DFT-r2SCAN predicts that Pd5ZnP (P4/mmm) has a one-dimensional rms displacement of Pd atoms at 298 K of 0.084 angstrom, a one-dimensional rms displacement of Zn atoms at 298 K of 0.097 angstrom and a one-dimensional rms displacement of P atoms at 298 K of 0.075 angstrom. DFT-r2SCAN gives Ba3MgSi2O8 (P-3) a one-dimensional rms displacement of Ba atoms at 298 K of 0.092 angstrom, a one-dimensional rms displacement of Mg atoms at 298 K of 0.079 angstrom, a one-dimensional rms displacement of Si atoms at 298 K of 0.068 angstrom and a one-dimensional rms displacement of O atoms at 298 K of 0.112 angstrom. DFT-r2SCAN gives Na2TeO4 (Pbcn) a one-dimensional rms displacement of Na atoms at 298 K of 0.120 angstrom, a one-dimensional rms displacement of Te atoms at 298 K of 0.072 angstrom and a one-dimensional rms displacement of O atoms at 298 K of 0.097 angstrom. r2SCAN+U predicts that ScMoO4 (Pbcn) has a one-dimensional rms displacement of Sc atoms at 298 K of 0.074 angstrom, a one-dimensional rms displacement of Mo atoms at 298 K of 0.057 angstrom and a one-dimensional rms displacement of O atoms at 298 K of 0.076 angstrom. r2SCAN+U predicts that Na2UBr6 (P-3m1) has a one-dimensional rms displacement of Na atoms at 298 K of 0.198 angstrom, a one-dimensional rms displacement of U atoms at 298 K of 0.137 angstrom and a one-dimensional rms displacement of Br atoms at 298 K of 0.185 angstrom. DFT-r2SCAN gives MnFeB2 (Amm2) a one-dimensional rms displacement of Mn atoms at 298 K of 0.051 angstrom, a one-dimensional rms displacement of Fe atoms at 298 K of 0.053 angstrom and a one-dimensional rms displacement of B atoms at 298 K of 0.062 angstrom. DFT-r2SCAN gives Li2(BF4)F (I41/amd) a one-dimensional rms displacement of Li atoms at 298 K of 0.130 angstrom, a one-dimensional rms displacement of B atoms at 298 K of 0.103 angstrom and a one-dimensional rms displacement of F atoms at 298 K of 0.147 angstrom. DFT-r2SCAN predicts that CaSn2F6 (C2/c) has a one-dimensional rms displacement of Ca atoms at 298 K of 0.123 angstrom, a one-dimensional rms displacement of Sn atoms at 298 K of 0.128 angstrom and a one-dimensional rms displacement of F atoms at 298 K of 0.147 angstrom.